Simulation summary

## AlAuB$_{4}$ (P6/mmm)
DFT-r2SCAN results
conventional cell volume: 57.28 Å³
number of formula units Z: 1

## GeSi$_{2}$O$_{6}$ (C2)
rigid-ion Morse (force field) results
conventional cell volume: 247.4 Å³
number of atoms in the cell: 18
volume per atom: 13.74 Å³